Simulation summary

crystal	space group	system	functional	remark	result
BAs (110) (F-43m)/TlI (010) (Cmcm)	-	-	r2SCAN+rVV10	-	W_sep 0.32 J m⁻²; shortest interatomic distance across the interface 2.40 Å; interfacial dipole shift 1.41 eV
Mg3Rh2Cu	Cmmm	-	HSE06	-	computed Eg 0.00 eV
Zn2CoSc3	P4/mmm	(110) slab, 4.5 Å thick layer	BEEF-vdW	-	DOS near EF (about ±0.2 eV) 1.077 states/eV per atom; maximum atom-resolved spin moment 0.040 μB
Ca3Te2	R-3m	-	HSE06	-	computed SOC-corrected band gap 0.00 eV
Mo2W2SeTe7	P3m1	uniaxial [1-100] strain of +2%	HSE06	-	computed Eg (direct) 0.743 eV; hole conductivity effective mass (directional harmonic mean) 1.188 m_0
Pt2Cu5Ni	I4/mmm	+2% biaxial strain in the (100) plane, other dimensions held	r²SCAN	-	lowest Γ-point phonon frequency excluding acoustic modes (imaginary reported as negative) 59.23 cm^-1
scandium(III) selenide (Sc2Se3)	Fddd	Li_{i} center	HSE06	-	(+1/0) CTL above the VBM 1.44 eV; (+1/0) CTL below the CBM 0.02 eV
HfSr6O8	Fm-3m	-	r2SCAN + SOC	-	valence-band spin splitting 0.00 meV; valence-band spin-splitting coefficient α 0.00 eV Å; conduction-band spin splitting 0.00 meV; conduction-band spin-splitting coefficient α 0.00 eV Å
TiNi2Si	P63/mmc	-	r²SCAN	-	incompressibility 200 GPa
ScZrP	Pnma	-	r²SCAN	-	incompressibility 122 GPa
W2VB2	P4/mbm	-	SCAN	-	formation energy per atom -0.49 eV atom⁻¹
Cd4OS3	Pmn21	-	PBEsol	-	atomic volume 22.4 Å³/atom
Al2GdSi2	P-3m1	(11-20) slab, 8.3 Å thick layer	EV93	-	work function φ 3.62 eV
cadmium sulfide (CdS)	P63mc	N_{S} center, 2b position, (x, y, z) = (1/3, 2/3, 0.96), growth chemical potentials giving the defect its lowest E_form	r2SCAN+rVV10 with HSE06 band edges	-	midgap formation energy 3.00 eV
AlCo3Ti2	Cmmm	-	r²SCAN	-	magnetic polarization J 0.31 T; spin polarization at EF 97 %
MgInAlO4	Pnma	-	r²SCAN	-	net magnetization 0.00 μB/atom
Y4PtGa3	Imm2	(101) surface, ending in Y over Ga, Y and Ga	r²SCAN	-	work function φ 2.91 eV
amorphous B0.6Sc0.4O1.5 on 4H-SiC	-	-	r2SCAN with hybrid band edges	a learned potential made the glass	valence band offset (barrier for holes) 2.852 eV
NaZnMoO4(OH)	Pnma	-	r²SCAN	-	average Na Bader charge 0.91 e; average Zn Bader charge 1.41 e; average Mo Bader charge 2.70 e; average O Bader charge -1.13 e; average H Bader charge 0.62 e
Ag8Se	I4/mmm	-	r²SCAN	-	EFG Vzz (Se) -7.37 ×10²¹ V/m²; quadrupole asymmetry parameter for selenium 0.00
Ag3Mg4Mo6O24	P-1	-	HSE06	-	computed Eg 0.00 eV
Sr2BaF7	C2/m	-	HSE06	-	largest unsigned sphere-projected magnetic moment among fluorine sites 0.62 μB
ZnPr2BaO5	I4/mcm	at 300 kelvin	r²SCAN	-	κL,a 2.9 W/m·K; κL along b 2.9 W/m·K; lattice part of the thermal conductivity along c 3.1 W/m·K
Pb(SCN)2	C2/c	-	r2SCAN+rVV10	-	net magnetization 0.00 μB/atom